Calculated properties

## Li8Pb3 (space group R-3m)
r2SCAN with spin–orbit coupling results
remark: The undoped crystal's own electrons and holes change the coefficient by 10 μV/K or more up to 10²⁰ per cm³ at 300 K, up to 10²¹ at 600 K and up to 10²¹ at 900 K, and the second set's often at heavier doping and lower temperature too. Those values hang on the overlap, and on giving electrons and holes the same relaxation time. r2SCAN can close a real gap. HSE06 gives these bands no gap
undoped conductivity over relaxation time (300 K): 290 ×10¹⁸ per Ω m s
undoped conductivity over relaxation time (600 K): 290 ×10¹⁸ per Ω m s
undoped conductivity over relaxation time (900 K): 290 ×10¹⁸ per Ω m s

## Bi3O3S (space group R-3)
HSE06 with spin–orbit coupling results
undoped conductivity over relaxation time (a, 300 K): 52 ×10¹⁸ per Ω m s
undoped conductivity over relaxation time (a, 600 K): 58 ×10¹⁸ per Ω m s
undoped conductivity over relaxation time (a, 900 K): 62 ×10¹⁸ per Ω m s
undoped conductivity over relaxation time (c, 300 K): 36 ×10¹⁸ per Ω m s
undoped conductivity over relaxation time (c, 600 K): 42 ×10¹⁸ per Ω m s
undoped conductivity over relaxation time (c, 900 K): 46 ×10¹⁸ per Ω m s

## CaGeSe2 (space group Pm)
r2SCAN with spin–orbit coupling results
remark: The undoped crystal's own electrons and holes change the coefficient by 10 μV/K or more up to 10¹⁸ per cm³ at 900 K, and the second set's often at heavier doping and lower temperature too. Those values hang on the gap, and on giving electrons and holes the same relaxation time. r2SCAN usually makes a gap too narrow. HSE06 gives these bands a gap of 1.05 eV
undoped conductivity over relaxation time (best conducting, 600 K): 0.0012 ×10¹⁸ per Ω m s
undoped conductivity over relaxation time (best conducting, 900 K): 0.043 ×10¹⁸ per Ω m s
undoped conductivity over relaxation time (second, 600 K): 0.00093 ×10¹⁸ per Ω m s
undoped conductivity over relaxation time (second, 900 K): 0.032 ×10¹⁸ per Ω m s
undoped conductivity over relaxation time (third, 600 K): 0.00027 ×10¹⁸ per Ω m s
undoped conductivity over relaxation time (third, 900 K): 0.0091 ×10¹⁸ per Ω m s

## Sr2SnSbP (space group P21/m)
HSE06 with spin–orbit coupling results
undoped conductivity over relaxation time (600 K): 0.0025 ×10¹⁸ per Ω m s
undoped conductivity over relaxation time (900 K): 0.059 ×10¹⁸ per Ω m s

## CuInMo2O8 (space group C2/c)
HSE06 with spin–orbit coupling results
undoped conductivity over relaxation time (best conducting, 600 K): 0.00019 ×10¹⁸ per Ω m s
undoped conductivity over relaxation time (best conducting, 900 K): 0.013 ×10¹⁸ per Ω m s
undoped conductivity over relaxation time (second, 600 K): 0.00013 ×10¹⁸ per Ω m s
undoped conductivity over relaxation time (second, 900 K): 0.0082 ×10¹⁸ per Ω m s
undoped conductivity over relaxation time (third, 600 K): 8e-05 ×10¹⁸ per Ω m s
undoped conductivity over relaxation time (third, 900 K): 0.0060 ×10¹⁸ per Ω m s

## S$_{6}$Sb$_{3}$Sc (space group No. 11)
HSE06 with spin–orbit coupling results
undoped conductivity over relaxation time (900 K): 0.0014 ×10¹⁸ per Ω m s

## Bi$_{2}$Te$_{3}$ (space group No. 42)
r2SCAN with spin–orbit coupling results
remark: The undoped crystal's own electrons and holes change the coefficient by 10 μV/K or more up to 10¹⁹ per cm³ at 300 K, up to 10²⁰ at 600 K and up to 10²⁰ at 900 K, and the second set's often at heavier doping and lower temperature too. Those values, of which some even have their sign reversed, hang on the gap, and on giving electrons and holes the same relaxation time. r2SCAN usually makes a gap too narrow. HSE06 gives these bands a gap of 0.17 eV
undoped conductivity over relaxation time (a, 300 K): 0.29 ×10¹⁸ per Ω m s
undoped conductivity over relaxation time (a, 600 K): 2.7 ×10¹⁸ per Ω m s
undoped conductivity over relaxation time (a, 900 K): 6.7 ×10¹⁸ per Ω m s
undoped conductivity over relaxation time (b, 300 K): 0.042 ×10¹⁸ per Ω m s
undoped conductivity over relaxation time (b, 600 K): 0.50 ×10¹⁸ per Ω m s
undoped conductivity over relaxation time (b, 900 K): 1.5 ×10¹⁸ per Ω m s

## Ba$_{2}$LaS$_{5}$Sn (space group No. 36)
HSE06 with spin–orbit coupling results
undoped conductivity over relaxation time (c, 300 K): 2.0 ×10¹⁸ per Ω m s
undoped conductivity over relaxation time (c, 600 K): 2.0 ×10¹⁸ per Ω m s
undoped conductivity over relaxation time (c, 900 K): 2.1 ×10¹⁸ per Ω m s

## GeRu$_{2}$Ti (space group No. 225)
r2SCAN with spin–orbit coupling results
remark: The undoped crystal's own electrons and holes change the coefficient by 10 μV/K or more up to 10¹⁹ per cm³ at 300 K, up to 10¹⁹ at 600 K and up to 10²⁰ at 900 K, and the second set's often at heavier doping and lower temperature too. Those values hang on the gap, and on giving electrons and holes the same relaxation time. HSE06 gives these bands a gap of 0.69 eV
undoped conductivity over relaxation time (300 K): 0.64 ×10¹⁸ per Ω m s
undoped conductivity over relaxation time (600 K): 3.3 ×10¹⁸ per Ω m s
undoped conductivity over relaxation time (900 K): 8.0 ×10¹⁸ per Ω m s

## HgMgSe$_{2}$ (space group No. 31)
HSE06 with spin–orbit coupling results
undoped conductivity over relaxation time (a, 900 K): 0.0023 ×10¹⁸ per Ω m s
undoped conductivity over relaxation time (b, 900 K): 0.0013 ×10¹⁸ per Ω m s
undoped conductivity over relaxation time (c, 900 K): 0.0014 ×10¹⁸ per Ω m s

## IrLuSi (space group No. 62)
HSE06 with spin–orbit coupling results
undoped conductivity over relaxation time (300 K): 71 ×10¹⁸ per Ω m s
undoped conductivity over relaxation time (600 K): 73 ×10¹⁸ per Ω m s
undoped conductivity over relaxation time (900 K): 76 ×10¹⁸ per Ω m s

## AsS$_{6}$Sb$_{3}$ (space group No. 26)
r2SCAN with spin–orbit coupling results
remark: The undoped crystal's own electrons and holes change the coefficient by 10 μV/K or more up to 10¹⁸ per cm³ at 900 K, and the second set's often at heavier doping and lower temperature too. Those values hang on the gap, and on giving electrons and holes the same relaxation time. r2SCAN usually makes a gap too narrow. HSE06 gives these bands a gap of 1.42 eV
undoped conductivity over relaxation time (a, 600 K): 0.00085 ×10¹⁸ per Ω m s
undoped conductivity over relaxation time (a, 900 K): 0.041 ×10¹⁸ per Ω m s
undoped conductivity over relaxation time (b, 600 K): 0.00019 ×10¹⁸ per Ω m s
undoped conductivity over relaxation time (b, 900 K): 0.0074 ×10¹⁸ per Ω m s
undoped conductivity over relaxation time (c, 600 K): 0.00012 ×10¹⁸ per Ω m s
undoped conductivity over relaxation time (c, 900 K): 0.0049 ×10¹⁸ per Ω m s